Simulation summary

[r2SCAN meta-GGA] Zr6Ga2C (space group P21/c): ρλ along the worst axis = 38.7 ×10⁻¹⁶ Ω m², degree of transport spin polarisation = -2 %
[r2SCAN meta-GGA] CaAgSn2 (space group Cmcm): ρλ along the worst axis = 65.7 ×10⁻¹⁶ Ω m²
[r2SCAN meta-GGA] Pd2Pt9In (space group P4/mmm): ρλ along the worst axis = 11.7 ×10⁻¹⁶ Ω m²
[r2SCAN meta-GGA] Mn4Co3Ni (space group I4/mmm): ρλ along the worst axis = 11.0 ×10⁻¹⁶ Ω m², degree of transport spin polarisation = 81 %
[r²SCAN+U] Ce4AmO9 (space group Imm2): ρλ along the worst axis = 520 ×10⁻¹⁶ Ω m², degree of transport spin polarisation = 100 %
[r2SCAN meta-GGA] YZnSi (space group P-6m2): ρλ along the worst axis = 17.2 ×10⁻¹⁶ Ω m²
[r2SCAN meta-GGA] Sr2Rh4PdSn3 (space group P-4m2): ρλ along the worst axis = 67.0 ×10⁻¹⁶ Ω m²
[r2SCAN meta-GGA] TiNiCu (space group I4mm): ρλ along the worst axis = 19.4 ×10⁻¹⁶ Ω m²
[r2SCAN meta-GGA] Ag2CuS2 (space group Immm): ρλ along the worst axis = 94.2 ×10⁻¹⁶ Ω m²
[r2SCAN meta-GGA] LaCu2Al (space group P63/mmc): ρλ along the worst axis = 16.6 ×10⁻¹⁶ Ω m²
[r2SCAN meta-GGA] ordered In0.8Ga0.2 (space group P4/nbm): ρλ along the worst axis = 11.3 ×10⁻¹⁶ Ω m²
[r2SCAN meta-GGA] Ca3Al4Si2 (space group C2/m): ρλ along the worst axis = 35.7 ×10⁻¹⁶ Ω m²